compound, symmetry, case, method, calculated bandgap energy [eV]
F₂O₆P₂Te, #147, "two-dimensional (2D) nanosheet, 1-layer slab", N12-SX, 5.55
CaAg2Ga3, P6/mmm, on the lattice of CaPd2Ga3, r2SCAN+SOC, 0.00
CsO₄PbTa, #11, -, r2SCAN+rVV10, 3.63
O₄TaW, -, "(100)-oriented film, ~8 Å thick ({001} of the parent tetragonal lattice), outermost Ta replaced by Nb", HSE, 0.00
CuO₈P₂Pb₂, #12, -, r2SCAN+U, 2.50
ThPuS2, R-3m, -, r²SCAN, 0.00
B1 CrN, -, single point on the r2SCAN geometry, G₀W₀@HSE06 with spin-orbit coupling, 1.51
Ir₂RuZr₃, #65, -, r²SCAN, 0.00